Computed values

compound  symmetry  system  method  remark  result
AsIn6P5  P31m, trigonal  +3% [11-20]/[1-100] shear strain  PET-MAD-S 1.6 (machine-learned potential)  -  energy relative to the unstrained cell 1.978 meV/atom; shear stress 0.853 GPa
C13H19ClO3  P-1, triclinic  -  r²SCAN+rVV10  -  nearest neighbours (H–O) 0.97 Å; nearest neighbours (C–H) 1.09 Å; nearest neighbours (C–O) 1.22 Å; nearest neighbours (C–C) 1.49 Å; nearest neighbours (C–Cl) 1.83 Å
ordered NaIn0.75Ga0.25S2  R-3m, rhombohedral  -  r2SCAN meta-GGA  -  energy above hull 43 meV/atom; cohesive energy 3.44 eV/atom; density 3.88 g/cm³
Nb6RhAu  Pm-3  Pd substituting for Au, 1 in 4  optB86b-vdW  doubtful: it includes the strain energy of another functional's geometry  substitution energy -0.15 eV